Simulation summary

With r²SCAN, we obtain for intermetallic Ca2Pt2GaSn3 (Cm, no. 8) a stiffness coefficient c46 of 1.3 GPa.